Simulation summary

Compound & Symmetry & System & Functional & Remark & Result \\
\hline
Al$_{2}$GaSb$_{3}$ & Cc & hole-type charge carriers & HSE06+SOC & - & maximum S²σ/τ at 600 K for abs(S) ≥ 100 μV/K 15 ×10¹⁰ W/(m K² s); maximum S²σ/τ at 900 K for abs(S) ≥ 100 μV/K 32 ×10¹⁰ W/(m K² s) \\
HfCaN$_{2}$ & R-3m & - & r²SCAN & - & vib. free energy (50 K) 62 meV per atom; vib. free energy (100 K) 60 meV per atom; vib. free energy (200 K) 51 meV per atom; vib. free energy (298 K) 35 meV per atom; vib. free energy (600 K) -54 meV per atom; vib. free energy (1000 K) -227 meV per atom \\
CoTaTi$_{2}$ & Fm-3m & - & r2SCAN+rVV10 & - & total magnetic moment per atom 0.46 μB per atom \\
C28H26N4S4 & P-1 & - & r2SCAN+rVV10 & - & hole mass 2° off the a-axis 4.3 m_0; hole mass 7° off the (010) normal 11 m_0 \\
WGaBiO6 & P312, #149 & - & r²SCAN & - & E$_{f}$ -1.96 eV/atom \\
AlNi$_{2}$O$_{4}$ & Imma & - & r2SCAN+U & - & Ni 3d contribution to N(E$_{F}$) in states per eV per Ni atom 0.23; Al 3p contribution to N(E$_{F}$) in states per eV per Al atom 0.008; O 2p contribution to N(E$_{F}$) in states per eV per O atom 0.17 \\
La3Hf2O4N3 & Imm2 & - & r²SCAN & - & n(La 5d) per atom summed over filled states 1.3; occupied La 5d band center relative to the valence band maximum -2.79 eV; n(La 4f) per atom summed over filled states 0.2; occupied La 4f band center relative to the valence band maximum -1.94 eV; n(Hf 5d) per atom summed over filled states 1.8; occupied Hf 5d band center relative to the valence band maximum -3.31 eV \\
MgCd2HgS4 & P3m1 & on the lattice of MgCd2HgSe4 & HSE06 & - & bulk modulus 31 GPa \\
Al$_{2}$GaN$_{3}$ & P31m & - & LDA & doubtful: it includes the strain energy of another functional's geometry & E$_{f}$ -1.60 eV/atom \\
YKI$_{4}$ & C2/m & - & r2SCAN+SOC & - & spin splitting of the valence band 0.00 meV; valence-band spin-splitting coefficient α 0.00 eV Å; conduction-electron spin splitting 0.00 meV; CB spin-splitting coefficient α 0.00 eV Å \\
melt-quenched amorphous 72Al$_{2}$O$_{3}$–28B$_{2}$O$_{3}$ (mol%) & - & - & r²SCAN & a learned potential made the glass & static dielectric constant ε$_{0}$ 6.832 \\
Cu2CdGeSe3S & Cm & Cu vacancy, in the growth that favours it most & r2SCAN with HSE06 band edges & - & formation energy with the Fermi level at midgap 0.31 eV \\
Y3SiTe2 & C2/m & - & RPBE & - & ΔE_N (RPBE) -0.70 eV \\
VAu$_{2}$Cs$_{2}$Te$_{4}$ & C222 & - & r2SCAN+rVV10 & - & modulus of the V atomic spin moment with SO coupling 1.48 μB; total spin magnetic moment with spin-orbit coupling 1.02 μB per formula unit \\
CaLaAlSn & Amm2 & - & r²SCAN & - & bulk modulus 49 GPa \\
Cu2C2N2SeS & Pc & 2 + 2 superlattice & PBEsol & - & θ$_{D}$ from elastic constants 282.6 K \\